Crystal & Symmetry & Case & expt. & Functional & Remark & Surface energy [J/m²] \\
\hline
Co$_{2}$OsAl$_{3}$(11$\bar{2}$0) slab & P$\bar{3}$m1 & - & - & r2SCAN & - & 2.45 \\
Ba$_{2}$Fe$_{3}$O$_{6}$(O$_{2}$) & I$\bar{4}$2m & (1 0 1)-oriented surface & - & r2SCAN & - & 0.83 \\
MgB12H9 & P-3m1 & (10-11) surface & - & r2SCAN & - & 0.70 \\
K$_{4}$ZnSeS$_{2}$(0 1 1) slab & P$\bar{1}$ & - & - & r2SCAN & - & 0.23 \\
24R-SiC(01$\bar{1}$5) slab & - & - & SiC (phase not stated): mean surface energy 2.8 J/m² (ceramic) & r2SCAN & may be polar & 3.66 \\
CaIr$_{2}$Ge$_{2}$(0 0 1) slab & I4/mmm & - & - & r2SCAN & - & 1.03 \\
Zr$_{6}$C$_{2}$O(0 1 0) slab & Pnnm & 5.6 Å thick & - & SevenNet-l3i5 (machine-learned potential) & - & 1.33 \\
Sr$_{6}$ScAl(BO$_{3}$)$_{6}$(02$\bar{2}$1) slab & R$\bar{3}$ & - & - & r2SCAN & - & 1.05 \\
Cu$_{2}$ZnSiSe$_{2}$S$_{2}$(1 0 1) slab & C2 & - & - & r2SCAN & - & 0.50 \\
Sc$_{3}$Sn(10$\bar{1}$3) slab & P6$_{3}$/mmc & - & - & r2SCAN & - & 1.28 \\
Hf$_{2}$TiNb$_{3}$O$_{9}$N$_{3}$(1 0 $\bar{3}$) slab & P2$_{1}$ & - & - & r2SCAN & - & 1.52 \\
Cs$_{2}$GeTe$_{3}$(0 1 0) slab & C2/m & - & - & r²SCAN+rVV10 & - & 0.19 \\
Zr$_{2}$MoN$_{3}$(1 0 0) slab & C2/m & 17.1 Å thick & - & BEEF-vdW & doubtful: it includes the strain energy of another functional's geometry & 2.23 \\
γ-CoV2O6 & P-1 & (010) surface & - & r2SCAN & - & 0.53 \\
wurtzite MgTe & P63mc & (10-10) surface & - & r²SCAN+rVV10 & - & 0.43 \\
CuCrSnS4 & P4122 & (001) surface & - & r2SCAN & may be polar & 0.68 \\
Fe$_{2}$TiO$_{5}$(1 1 $\bar{2}$) slab & C2/c & O-terminated, with O beneath & - & r²SCAN+U & - & 1.06 \\
AgSn2Te3 & P-3m1 & (0001) surface & - & r2SCAN & - & 0.36 \\
MgZr$_{4}$Rh$_{5}$(1 0 1) slab & P4/mmm & 12.7 Å thick & - & SOGGA & doubtful: it includes the strain energy of another functional's geometry & 2.37 \\
CSe2 & Cmce & (011) surface & - & r²SCAN+rVV10 & - & 0.13 \\
Th3P4-type Ti3N4 & I-43d & (411) surface & - & r2SCAN & may be polar & 1.74 \\
NaBa$_{3}$Ti$_{5}$Ta$_{3}$O$_{21}$(1 0 0) slab & Cmc2$_{1}$ & - & - & r2SCAN & - & 1.12 \\
CsSrAsSe$_{4}$(1 0 1) slab & P2$_{1}$2$_{1}$2$_{1}$ & - & - & r²SCAN+rVV10 & perhaps lowered by a distortion & 0.26 \\
Ho$_{2}$Zn(SO$_{4}$)$_{2}$(TeO$_{3}$)$_{2}$(0 1 1) slab & P$\bar{1}$ & O-terminated, with half a layer of S$_{2}$O$_{2}$, O, O and Ho beneath & - & r2SCAN & - & 0.60 \\